tetragonal Pd₅Au₂Sn (space group I4/mmm, no. 139) / r2SCAN / reflectance (450 nm): 57 % / reflectance (550 nm): 63 % / reflectance (633 nm): 67 % / reflectance (650 nm): 67 %
orthorhombic TiV₂Ru (space group Immm, no. 71) / r2SCAN / states at the Fermi level: 0.56 per eV per atom
orthorhombic Ca₂YS₃ (space group Immm, no. 71) / r2SCAN / unscreened plasma energy of free electrons: 3.98 eV / least unscreened plasma energy over polarisations: 3.65 eV / lowest plasmon: 1.91 eV / width of clear window above plasmon: 1.89 eV / sunlight absorbed by an opaque piece: 56 % / daylight through a 10 nm film: 94 %
CoCr2Se4 (space group C2/m), at 300 K / r2SCAN / frequency below which heat is carried (50%): 60 cm-1 / frequency below which heat is carried (90%): 135 cm-1
triclinic Zn₂Cr₅(PO₄)₆ (space group P-1, no. 2) / r2SCAN+U shifted to the HSE06 gap / theoretical onset above band gap: 0.62 eV / onset of direct absorption at 10 per μm: 5.75 eV / direct absorption at 589 nm: 0.00 per μm / efficiency of an ideal solar cell 0.5 μm thick by direct absorption: 4.7 %
tetragonal La₅InSe₄ (space group I4/m, no. 87), uniaxial strain ∥ [110]: +1% / r2SCAN / volume: 30.1 Å³ per atom
monoclinic Sr₃Al₂Si₄ (space group C2/m, no. 12) / r2SCAN / sunlight absorbed by an opaque piece: 54 % / daylight through a 10 nm film: 23 % / width of hyperbolic range: 0.00 eV / mean interband ε2 from 800 to 2500 nm: 9.5
monoclinic BiIn₃S₆ (space group P2₁/m, no. 11) / r2SCAN+rVV10 shifted to the HSE06 gap / refractive index at long wavelengths: 2.90 / electronic permittivity: 8.42 / refractive index at 589 nm: 3.25 / birefringence at long wavelengths: 0.145 / birefringence at 589 nm: 0.156 / onset of direct absorption at 1 per μm: 2.53 eV